Task: estimate the HSE06 + spin-orbit coupling result for holes in Hg3O2Cl2 (space group P21/c).
Answer: absolute Seebeck coefficient S(T = 600 K) at doping level N = 1e+18 cm⁻³ 760 μV/K, absolute Seebeck coefficient S(T = 600 K) at doping level N = 1e+19 cm⁻³ 562 μV/K, absolute Seebeck coefficient S(T = 600 K) at doping level N = 1e+20 cm⁻³ 365 μV/K and absolute Seebeck coefficient S(T = 600 K) at doping level N = 1e+21 cm⁻³ 176 μV/K

Q: What does AM05 give for ordered PdTe0.5Se0.5S (space group P1) (P1-ordered, unlike-pair fraction 56%) (remark: doubtful: it includes the strain energy of another functional's geometry)?
A: The energy difference ΔE with respect to the P21 ordered configuration is 1.968 meV/atom.

Q: What does Boltzmann equation in PET-MAD, on a structure that the potential relaxed and DFT didn't give for HfZrNi2InBi (space group I-4) (temperature: 300)?
A: The isotropic average of the lattice thermal conductivity κ_l at 300 K from MLP-based BTE calculations is 6.71 W m-1 K-1, the orientation-averaged phonon thermal conductivity at 300 K excluding phonon-isotope scattering (BTE with MLIP force constants) is 6.76 W m-1 K-1, the mean frequency-normalised phonon linewidth at 300 K from MLIP-based Boltzmann transport is 0.90 %, the relative contribution of four-phonon processes to the scattering of heat-carrying modes at 300 K, from the Boltzmann transport equation with a machine-learned potential is 4.0 % and the phonon MFP at 50% of cumulative κ_L at 300 K from the Boltzmann transport equation with an MLIP is 38.8 nm.

Q: What does r²SCAN-L give for a neutral Al-on-Hf antisite in Hf3Au2CuAl3 (space group P31m) (27-atom cell)?
A: The DOS within ~0.4 eV of E_F is 0.425 states/eV per atom.